First-principles data

crystal; space group; theory; result
LaAg2Au2; I4/mmm; DFT (r2SCAN); "La-site V_zz 5.05 ×10²¹ V/m²; La-site field-gradient asymmetry parameter 0.00; magnitude of e²qQ/h at the La site 25.1 MHz; position of the highest-frequency peak in the lanthanum NQR spectrum 5.39 MHz; Ag-site V_zz -0.78 ×10²¹ V/m²; Ag-site field-gradient asymmetry parameter 0.00"
Pd3Ag; Pmm2; DFT (r2SCAN); "Ag-site V_zz 1.37 ×10²¹ V/m²; Ag-site field-gradient asymmetry parameter 0.62"
LaY2Fe; Pnma; DFT (r2SCAN); "La-site V_zz 19.5 ×10²¹ V/m²; La-site field-gradient asymmetry parameter 0.30; magnitude of e²qQ/h at the La site 97.0 MHz; position of the highest-frequency peak in the lanthanum NQR spectrum 20.6 MHz; Y-site V_zz -5.32 ×10²¹ V/m²; Y-site field-gradient asymmetry parameter 0.41"
FeRh6Ir; Fm-3m; DFT (r2SCAN); "Fe-site V_zz -0.33 ×10²¹ V/m²; Fe-site field-gradient asymmetry parameter 0.00; Rh-site V_zz 1.88 ×10²¹ V/m²; Rh-site field-gradient asymmetry parameter 0.48"
Al2SnO4F2; Pnma; DFT (r2SCAN); "Al-site V_zz -1.84 ×10²¹ V/m²; Al-site field-gradient asymmetry parameter 0.19; magnitude of e²qQ/h at the Al site 6.54 MHz; position of the highest-frequency peak in the aluminum NQR spectrum 1.95 MHz; Sn-site V_zz -6.21 ×10²¹ V/m²; Sn-site field-gradient asymmetry parameter 0.17"
CaLa2In3; P-3m1; DFT (r2SCAN); "Ca-site V_zz 0.31 ×10²¹ V/m²; Ca-site field-gradient asymmetry parameter 0.00; magnitude of e²qQ/h at the Ca site 0.303 MHz; position of the highest-frequency peak in the calcium NQR spectrum 0.065 MHz"
LiScAs2O7; C2; DFT (r2SCAN); "Li-site V_zz 0.177 ×10²¹ V/m²; Li-site field-gradient asymmetry parameter 0.68; magnitude of e²qQ/h at the Li site 0.171 MHz; position of the highest-frequency peak in the lithium NQR spectrum 0.092 MHz; Sc-site V_zz 1.73 ×10²¹ V/m²; Sc-site field-gradient asymmetry parameter 0.46"
YTa2Ga2; I4/mmm; DFT (r2SCAN); "Y-site V_zz -4.11 ×10²¹ V/m²; Y-site field-gradient asymmetry parameter 0.00; Ta-site V_zz 2.42 ×10²¹ V/m²; Ta-site field-gradient asymmetry parameter 0.00; magnitude of e²qQ/h at the Ta site 186 MHz; position of the highest-frequency peak in the tantalum NQR spectrum 39.8 MHz"